Calculated properties

- monoclinic MgGe(PO4)2 (C2/m, No. 12), at 600 K: DFT-r2SCAN 100 × F_cubic/F_harmonic at classical thermal displacements 17, Γ_4ph as a percentage of Γ_total for heat-carrying phonons 13, percentage of κ_lat carried by phonon coherences 13
- monoclinic KZrPO5 (C2/c, No. 15): DFT (LDA) calculated band gap 3.76 eV
- hexagonal TiNi4Pt (P6/mmm, No. 191): DFT-r2SCAN Ti 3d contribution to N(EF) in states per eV per Ti atom 0.13, Ni 3d contribution to N(EF) in states per eV per Ni atom 0.74, Pt 5d contribution to N(EF) in states per eV per Pt atom 0.23
- orthorhombic MgAlCrO4 (Imma, No. 74): DFT-r2SCAN magnetic moment 0.00 μB per atom
- monoclinic C14H12CoF2O6 (P21/c, No. 14): DFT-HSE06 calculated Eg (direct) 4.25 eV
- Cd2BeO3 (Cmc21), In on Cd's site: DFT-HSE06 (remark: further charges may be stable) charge-state transition level (+/0) referenced to the VBM 2.12 eV, charge-state transition level (+/0) under the CBM 0.03 eV
- tetragonal AgIn3 (P4/mmm, No. 123): HSEsol+SOC mean carrier speed at the Fermi energy 11.30 10⁵ m/s
- non-crystalline 17Al2O3–31.6TiO2–29.2ZrO2–22.2HfO2 (mol%): r²SCAN+rVV10 (remark: a learned potential made the glass; this method failed its lab check; its conductivities tend to be low) thermal conductivity (Allen-Feldman, 100 K) 0.434 W m⁻¹ K⁻¹, thermal conductivity (Allen-Feldman, 150 K) 0.645 W m⁻¹ K⁻¹, thermal conductivity (Allen-Feldman, 200 K) 0.806 W m⁻¹ K⁻¹, thermal conductivity (Allen-Feldman, 250 K) 0.926 W m⁻¹ K⁻¹, thermal conductivity (Allen-Feldman, 400 K) 1.12 W m⁻¹ K⁻¹, thermal conductivity (Allen-Feldman, 500 K) 1.19 W m⁻¹ K⁻¹